First-principles data

[r²SCAN] orthorhombic NiHf₂B₂ (Cmmm, #65): energy above hull (E_hull) = 90 meV atom⁻¹, cohesive energy per atom = 6.70 eV per atom, DOS at the Fermi level = 0.42 per eV per atom, Sommerfeld parameter γ from the bare DOS at E_F = 4.90 mJ/(mol K²), crystallographic density D_x = 11.78 g/cc, formation enthalpy with spin-orbit coupling = -0.755 eV per atom
[r²SCAN] tetragonal Pd₂UGe₂ (I4/mmm, #139): energy above hull (E_hull) = 0.0 meV atom⁻¹, cohesive energy per atom = 4.88 eV per atom, DOS at the Fermi level = 0.66 per eV per atom, Sommerfeld parameter γ from the bare DOS at E_F = 7.80 mJ/(mol K²), crystallographic density D_x = 10.69 g/cc, formation enthalpy with spin-orbit coupling = -0.588 eV per atom
[r²SCAN] CsCl-type CdTm (Pm3̄m, #221): energy above hull (E_hull) = 0.0 meV atom⁻¹, DOS at the Fermi level = 0.67 per eV per atom, Sommerfeld parameter γ from the bare DOS at E_F = 3.18 mJ/(mol K²), crystallographic density D_x = 9.47 g/cc
[r2SCAN+rVV10] monoclinic AuSrSbSe₃ (P2₁/m, #11): energy above hull (E_hull) = 64 meV atom⁻¹, cohesive energy per atom = 3.65 eV per atom, DOS at the Fermi level = 0.07 per eV per atom, Sommerfeld parameter γ from the bare DOS at E_F = 1.02 mJ/(mol K²), crystallographic density D_x = 7.01 g/cc, formation enthalpy with spin-orbit coupling = -0.870 eV per atom
[r²SCAN] rhombohedral ZrScSeS (R3m, #160): energy above hull (E_hull) = 111 meV atom⁻¹, cohesive energy per atom = 5.55 eV per atom, DOS at the Fermi level = 0.79 per eV per atom, Sommerfeld parameter γ from the bare DOS at E_F = 7.44 mJ/(mol K²), crystallographic density D_x = 5.42 g/cc
[r²SCAN] tetragonal Zn₃IrTi₄ (P4/mmm, #123): energy above hull (E_hull) = 60 meV atom⁻¹, cohesive energy per atom = 4.19 eV per atom, DOS at the Fermi level = 0.58 per eV per atom, Sommerfeld parameter γ from the bare DOS at E_F = 10.88 mJ/(mol K²), crystallographic density D_x = 7.95 g/cc, formation enthalpy with spin-orbit coupling = -0.408 eV per atom
[r²SCAN] tetragonal Ir₄MnCa₂Si₃ (P4̄m2, #115): energy above hull (E_hull) = 0.0 meV atom⁻¹, cohesive energy per atom = 5.89 eV per atom, DOS at the Fermi level = 0.31 per eV per atom, Sommerfeld parameter γ from the bare DOS at E_F = 7.4 mJ/(mol K²), crystallographic density D_x = 9.69 g/cc, formation enthalpy with spin-orbit coupling = -0.878 eV per atom
[r²SCAN] tetragonal Zn₈Ru (I4/mmm, #139): energy above hull (E_hull) = 98 meV atom⁻¹, cohesive energy per atom = 2.04 eV per atom, DOS at the Fermi level = 0.31 per eV per atom, Sommerfeld parameter γ from the bare DOS at E_F = 6.48 mJ/(mol K²), crystallographic density D_x = 8.36 g/cc